First-principles data

At the DFT (r2SCAN) level, RhH (rhodium monohydride) (F-43m) shows a unit cell volume (Z = 4) of 70.16 Å³ and a volume per atom of 8.770 Å³.

According to MACE-MPA-0 (machine-learned potential), ordered Mg0.75Hg0.25Se (R-3m) has a unit cell volume (hexagonal axes, 24 atoms) of 527.2 Å³.

According to SevenNet-0 (machine-learned potential), β-manganese monoboride has a unit cell volume (8 atoms) of 66.67 Å³.

At the DFT (r2SCAN) level, Ga4TeSeS2 (Fmm2) shows a unit cell volume of 788.8 Å³, a number of formula units Z of 4 and a volume per atom of 24.65 Å³.

At the DFT (PBE) level, B5In3N8 (C2) shows a unit cell volume of 359.2 Å³, a number of atoms in the cell of 32 and a volume per atom of 11.23 Å³.

At the DFT (r2SCAN) level, CN3Ta2V2 (P3m1) shows a unit cell volume (8 atoms) of 79.00 Å³ and a volume per atom of 9.875 Å³.

At the hybrid DFT (HSE06) level, ordered In0.2Ga0.6Al0.2P (R3m) shows a unit cell volume (hexagonal axes) of 643.5 Å³ and a number of atoms in the cell of 30.

At the r2SCAN+rVV10 level, Co3Pt2Si5 (P4/mmm) shows a unit cell volume of 118.5 Å³ and a number of formula units Z of 1.